First-principles data

## WNi₄Pt₅ (P4/mmm)
r2SCAN results
resistivity × MFP, worst axis: 32.8 ×10⁻¹⁶ Ω m²

## Ca₂PtAl₃ (P6₃/mmc)
r2SCAN results
resistivity × MFP, worst axis: 22.1 ×10⁻¹⁶ Ω m²

## Sc₅Zr (P-62m)
r2SCAN results
resistivity × MFP, worst axis: 36.3 ×10⁻¹⁶ Ω m²
transport spin polarisation: -13 %

## CoNi₅Ga₂ (Pbam)
r2SCAN results
resistivity × MFP, worst axis: 18.0 ×10⁻¹⁶ Ω m²
transport spin polarisation: 26 %

## Sr₃PaO₆ (R-3)
r2SCAN results
resistivity × MFP, worst axis: 112 ×10⁻¹⁶ Ω m²
transport spin polarisation: -100 %

## Ca2Au3Ga (Fmmm)
r2SCAN results
resistivity × MFP, worst axis: 17.4 ×10⁻¹⁶ Ω m²

## LaCo₉Si₄ (I4/mcm)
r2SCAN results
resistivity × MFP, worst axis: 29.7 ×10⁻¹⁶ Ω m²
transport spin polarisation: 95 %

## Sc₅Ni₄Ge₄Si₂ (Immm)
r2SCAN results
resistivity × MFP, worst axis: 60.0 ×10⁻¹⁶ Ω m²

## NiRu₃Rh₂ (P-1)
r2SCAN results
resistivity × MFP, worst axis: 11.9 ×10⁻¹⁶ Ω m²
transport spin polarisation: -11 %

## Mg₆CuGa (I4/mmm)
r2SCAN results
resistivity × MFP, worst axis: 10.9 ×10⁻¹⁶ Ω m²